Computed values

formula; symmetry; case; theory; remark; result; lab value
Ba2TiPoO6; R-3; -; r2SCAN, averaged at 300 K; -; mean hole effective mass m_h* 0.43 m0; -
NiTe; P63/mmc; on the lattice of PdTe; HSE06 hybrid DFT; -; largest atomic spin magnetic moment 1.415 Bohr magnetons; -
Ba2LaNbO6; C2/m; -; PBE0@PBE; -; theoretical bandgap energy 5.69 eV; -
scheelite O4SrW; -; -; PET-OMAD-S (machine-learned potential); -; incompressibility 70 GPa; bulk modulus = 64 GPa
CGeTi2 MAX phase; -; at a pressure of 9 GPa; DFT (PBEsol); -; electrical resistivity at 300 K 12.8 μΩ-cm; CGeTi2 (211 MAX phase, P63/mmc) at ambient pressure: resistivity = 30 μΩ cm (300 K)
BiReO4; Cmcm; -; r2SCAN+rVV10; -; incompressibility 152 GPa; -
MgAgAs-type LuNiSb; -; -; DFT (PBEsol); -; incompressibility 107 GPa; -
HgTh2; I4/mcm; -; r2SCAN with the coupling to phonons; -; linear specific heat coefficient at the r2SCAN level 11.76 mJ/(mol K²); -
CGa2S; P63/mmc; -; PET-OMat-S (machine-learned potential); without LO-TO splitting; highest Γ-point phonon frequency 456 cm-1; -
KHf2(AsO4)3; R-3c; -; HSE06 hybrid DFT; -; theoretical E_g^dir 6.31 eV; -
CdCs2O7P2; C2/c; -; HSE06 hybrid DFT; -; theoretical E_g^dir 5.74 eV; -
Au2Ta; Immm; -; linear response in PBEsol; -; electron-phonon coupling constant λ 0.37; -